Calculated properties

Calculations on CuPt-ordered Ga2PAs with PBEsol yield a unit cell volume (hexagonal axes) of 261.7 Å³ and a number of formula units Z of 3.

With PET-MAD-S 1.6 (machine-learned potential), we obtain for trigonal Cu2Au2Sn (#156) a cell volume V of 86.88 Å³ and a number of formula units Z of 1.

Calculations on orthorhombic FeZrPb (#46) with PBEsol yield a cell volume of 221.5 Å³ and a number of formula units Z of 4.

Calculations on SnPtS3Se (P3m1) with PBE+D3(BJ) yield a unit cell volume (Z = 1) of 127.2 Å³.

Calculations on Cs2IrClBr5 (I4mm) with r²SCAN yield a unit cell volume (18 atoms) of 607.7 Å³ and a volume per atom of 33.76 Å³.

With r²SCAN, we obtain for tetragonal KNa3In4Te8 (#89) a volume of the conventional unit cell (16 atoms) of 522.4 Å³ and a volume per atom of 32.65 Å³.

Calculations on monoclinic KRbSn2S2O (#12) with HSE06 yield a unit cell volume (Z = 2) of 441.2 Å³.

With r²SCAN, we obtain for K2Li2TiS4 (P1) a unit cell volume (18 atoms) of 433.1 Å³.

With CAM-B3LYP, we obtain for Cd2Sn2As2BiSb (C2) a unit cell volume of 512.3 Å³ and a number of formula units Z of 2.

Calculations on orthorhombic ordered Mg0.5Zn0.5Se (#33) with HSE06 yield a volume of the conventional unit cell of 396.4 Å³, a number of atoms in the cell of 16 and a volume per atom of 24.77 Å³.

Calculations on orthorhombic MoNi3Ge2Si2 (#38) with PBEsol yield a volume of the conventional unit cell of 205.2 Å³ and a number of atoms in the cell of 16.

With r²SCAN, we obtain for hexagonal Nb2Mn3Au (#194) a volume of the unit cell (12 atoms) of 168.2 Å³.